DFT results

When barium gallium oxide (BaGa$_{12}$O$_{19}$) (No. 186) (at 300 K) is calculated with DFT (r2SCAN), the frequency below which heat is carried (50%) is 67 cm-1 and the frequency below which heat is carried (90%) is 210 cm-1.
We ran DFT (r2SCAN) on sodium barium ruthenium oxide (NaBa$_{4}$Ru$_{3}$O$_{12}$) (No. 186) (at 300 K) and found that its frequency below which heat is carried (50%) is 50 cm-1 and its frequency below which heat is carried (90%) is 145 cm-1.